We ran DFT (PBEsol) on a neutral Zr vacancy in ZrNbC2 (space group R-3m) (28-atom cell, from the pure elements) and found that its defect formation energy is 7.00 eV.
We ran DFT (PBE) on a neutral S vacancy (site 1 of 3) in HfSnS3Se (space group P3m1) (24-atom cell, from the pure elements) (remark: doubtful: it includes the strain energy of another functional's geometry) and found that its defect formation energy is 1.41 eV.
When neutral oxygen in an interstitial position (O_i) in L12 Pt3Pb (32-atom cell, Pb-rich growth conditions) is calculated with DFT (PBEsol), the defect formation energy is 1.34 eV.
When a neutral niobium-on-vanadium antisite (Nb_V) in Nb2VCN2 (space group I4/mmm) (30-site supercell, all Δμ = 0 relative to the elemental phases) is calculated with DFT (r2SCAN), the defect formation energy is -0.07 eV.
We ran PET-OMAD-S (machine-learned potential) on a neutral indium-on-aluminum antisite (InAl) in InAlTe2 (space group R-3m) (28-site supercell, all Δμ = 0 relative to the elemental phases) and found that its defect formation energy is 0.18 eV.
When a neutral Se vacancy (site 2 of 2) in Cd4Mg2S3Se3 (space group P-3m1) (36-atom cell, from the pure elements) is calculated with MS2 (remark: doubtful: it includes the strain energy of another functional's geometry), the defect formation energy is 2.30 eV.
We ran DFT (LDA) on a neutral sulfur-on-tellurium antisite (STe) (site 2 of 3) in Mg2Zn4S3Te3 (space group P3m1) (36-site supercell, all Δμ = 0 relative to the elemental phases) (remark: doubtful: it includes the strain energy of another functional's geometry) and found that its defect formation energy is -0.82 eV.
We ran DFT (PBEsol) on a neutral Cd interstitial in wurtzite CdO (space group P63mc) (36-atom cell, Cd-rich) and found that its defect formation energy is 1.25 eV.
We ran DFT (PBE) on a neutral gallium-on-scandium antisite (GaSc) in ScGaAlN3 (space group P3m1) (24-site supercell, all Δμ = 0 relative to the elemental phases) and found that its defect formation energy is 3.67 eV.
When a neutral Nb vacancy in TaNb3C4 (space group Pm-3m) (32-atom cell, from the pure elements) is calculated with PET-MAD-S 1.6 (machine-learned potential), the defect formation energy is 4.01 eV.
We ran DFT (r2SCAN) on a neutral C vacancy in C (space group Fd-3m) (54-atom cell, from the pure elements) and found that its defect formation energy is 6.44 eV. Experiment gives C (graphite, P63/mmc) a vacancy formation energy of 7 eV.
We ran DFT (PBEsol) on a neutral vacant nitrogen site (VN) in β-Zr2N2S (30-site supercell, all Δμ = 0 relative to the elemental phases) and found that its defect formation energy is 3.01 eV.
We ran SevenNet-0 (machine-learned potential) on a neutral vacant germanium site (VGe) in argutite (germanium(IV) oxide) (24-atom cell, O-rich growth conditions) and found that its defect formation energy is 6.47 eV.
When a neutral S vacancy in a sheet of Ge2SSe (32-atom cell, from the pure elements) is calculated with DFT (r2SCAN) (remark: doubtful: it includes the strain energy of another functional's geometry), the defect formation energy is 2.24 eV.
We ran r2SCAN+D3(BJ)-ATM on a neutral Al vacancy (site 1 of 4) in Mo3Al8 (space group C2/m) (33-atom cell, Al-rich) and found that its defect formation energy is 2.73 eV.
We ran MACE-MPA-0+D3(BJ) (machine-learned potential) on a neutral S vacancy in Mo2SSe3 (space group P3m1) (24-atom cell, from the pure elements) and found that its defect formation energy is 3.33 eV.
When a neutral vacant titanium site (VTi) in hafnium titanate (space group Pc) (24-site supercell, all Δμ = 0 relative to the elemental phases) is calculated with DFT (r2SCAN) (remark: doubtful: it includes the strain energy of another functional's geometry), the defect formation energy is 16.18 eV.
We ran DFT (PBE) on a neutral O vacancy (site 4 of 8) in MgZn3O4 (space group Cm) (32-atom cell, from the pure elements) and found that its defect formation energy is 4.23 eV.
We ran DFT (PBEsol) on a neutral vacant manganese site (VMn) in manganese diboride (space group P6/mmm) (24-atom cell, B-rich growth conditions) and found that its defect formation energy is 0.43 eV.
We ran MACE-MPA-0+D3(BJ) (machine-learned potential) on a neutral vacant aluminum site (VAl) in wurtzite aluminium nitride (space group P6_3mc) (36-atom cell, N-rich growth conditions) and found that its defect formation energy is 5.67 eV.
We ran GFN1-xTB (tight binding) on a neutral vacancy (VCu) in fcc copper (27-site supercell, all Δμ = 0 relative to the elemental phases) and found that its defect formation energy is 0.18 eV. As measured, Cu (Fm-3m) has a vacancy formation energy of 1.28 eV (best value from quenching and positron annihilation).